Calculated properties

formula	space group	method	highest polar longitudinal optical phonon frequency [cm-1]
BaLu2O4	Pnma, No. 62	r²SCAN	578
Ni2InSbO6	R3	r2SCAN+U and HSE06	699
Y3SbO7	Cmcm, No. 63	r²SCAN	772
TlLuS2	R-3m	r²SCAN	289
KCdCl3	Pnma, No. 62	r2SCAN and r2SCAN+rVV10	263
LiSr3IrO6	C2/c, No. 15	r2SCAN and HSE06	693
LaCrSbO6	Cc	r2SCAN+U and HSE06	743
Ca2AlVO6	C2/m, No. 12	r²SCAN	805